{"compound": "AgCuAl2Te4", "space_group": "I-4", "system": "(110) surface", "method": "r2SCAN meta-GGA", "surface energy [J/m²]": 0.55}